PbCd4Te4Se (Imm2) by DFT-PBEsol -> unit cell volume 702.0 Å³, number of atoms in the cell 20, volume per atom 35.10 Å³
Ba3Rb (P63/mmc) by PET-MAD-S 1.6 (machine-learned potential) -> unit cell volume 563.4 Å³, number of formula units Z 2
orthorhombic MgN2Si by DFT (LDA) -> unit cell volume 167.1 Å³, number of formula units Z 4
Na2S4TaV (P-6) by MS0 -> unit cell volume (Z = 3) 409.1 Å³
CsI5In4 (I4/m) by DFT-r2SCAN -> unit cell volume 918.6 Å³, number of formula units Z 2
corundum-type In2O3 by DFT-PBE -> unit cell volume (hexagonal axes, 30 atoms) 397.3 Å³, volume per atom 13.24 Å³
delafossite-type CuN2Ta by r2SCANh -> unit cell volume (hexagonal axes) 148.1 Å³, number of formula units Z 3
C4HfTi5 (P3m1) by MACE-MPA-0 (machine-learned potential) -> unit cell volume 130.1 Å³, number of formula units Z 1
IrAgCu3 (Cm) by DFT-PBEsol -> unit cell volume (Z = 2) 131.2 Å³
Cu3Li (I4/mmm) by DFT-r2SCAN -> unit cell volume (8 atoms) 92.48 Å³
LaO8V2Y (I-4m2) by DFT-HSE06 -> unit cell volume (Z = 2) 340.4 Å³, volume per atom 14.18 Å³
C8SiTi7 (P3m1) by GFN1-xTB (tight binding) -> unit cell volume 180.9 Å³, number of atoms in the cell 16
rhombohedral Fe-I boracite (B7Fe3IO13) by DFT-r2SCAN -> unit cell volume (hexagonal axes, Z = 6) 1375 Å³
hexagonal Cl3La (P63/m) by DFT-PBE -> unit cell volume 219.2 Å³, number of formula units Z 2
AlBiS2 (R-3m) by PET-OMAD-S (machine-learned potential) -> unit cell volume (hexagonal axes, 12 atoms) 258.4 Å³, volume per atom 21.53 Å³
MgTe (R3m) by r2SCAN+rVV10 -> unit cell volume (hexagonal axes) 600.8 Å³, number of formula units Z 9
NaCo2F7 (C2/c) by PBE+U -> unit cell volume 505.6 Å³, number of atoms in the cell 40
Ba7Ca8O16Sn (Pmn21) by r2SCAN0 -> unit cell volume (Z = 2) 1119 Å³
Ag3Mg4PdSb4 (P-43m) by DFT-PBEsol -> unit cell volume 263.6 Å³, number of atoms in the cell 12
F6FeSn (R-3) by r2SCAN+rVV10 -> unit cell volume (hexagonal axes, Z = 3) 312.9 Å³
CaFe5As3 (P21/m) by DFT-r2SCAN -> unit cell volume (18 atoms) 272.7 Å³
Cs4Si3Te3 (Fmm2) by DFT-r2SCAN -> unit cell volume (40 atoms) 1734 Å³
ordered Sn0.4Ge0.2Si0.4 (Imm2) by LAK -> unit cell volume 546.6 Å³, number of atoms in the cell 20
K2Ba3Nb2Re2O13 (Amm2) by DFT-r2SCAN -> unit cell volume (88 atoms) 1218 Å³